Simulation summary

According to MVS, Cu4KP3 (space group R-3m) has a D(E) averaged from about 0.2 eV below to about 0.2 eV above E_F of 0.443 states/eV per atom.
At the r2SCAN level, the Pd3Ta2 (110) surface (space group I4/mmm) (7.9 Å film) shows a D(E) averaged from about 0.2 eV below to about 0.2 eV above E_F of 0.888 states/eV per atom.
According to PBEsol, a slab model of the (010) surface of OZr2 (about 8 Å thick) has a D(E) averaged from about 0.2 eV below to about 0.2 eV above E_F of 1.206 states/eV per atom.
According to LDA, PtSnU (space group F-43m) has a D(E) averaged from about 0.2 eV below to about 0.2 eV above E_F of 2.362 states/eV per atom, an average Fermi velocity of 0.526 10⁵ m/s, a spin polarisation near the Fermi level of 95.42 %, a Hill shear modulus of 41.16 GPa, a Hill-averaged Young's modulus of 112.1 GPa and a C11 of 205.4 GPa.
At the r2SCAN+SOC level, Ba2CaCdSr (space group P4/mmm) shows a D(E) averaged from about 0.2 eV below to about 0.2 eV above E_F of 1.488 states/eV per atom.
At the PBEsol level, Al5Rh (space group P-3m1) shows a D(E) averaged from about 0.2 eV below to about 0.2 eV above E_F of 0.457 states/eV per atom.
At the r2SCAN level, Ga3Ti2Zn (space group Cmmm) (-0.5% uniaxial strain along [100]) shows a D(E) averaged from about 0.2 eV below to about 0.2 eV above E_F of 0.401 states/eV per atom, an energy relative to the unstrained structure of 0.217 meV/atom and a uniaxial stress (+ tensile, − compressive) of -0.902 GPa.
At the WC level, V2Se3 (space group R-3c) shows a D(E) averaged from about 0.2 eV below to about 0.2 eV above E_F of 0.832 states/eV per atom.